Task: estimate the hybrid DFT (HSE06) result for TaNbO4I2 in Pm.
Answer: theoretical direct band gap 1.71 eV